DFT results

We ran r2SCAN+rVV10 on Zn_Au (8-fold site) in Ag2Au9Sr3 [C2/m] (1 in 18) (remark: doubtful: it includes the strain energy of another functional's geometry) and found that its substitutional energy is -0.1 eV.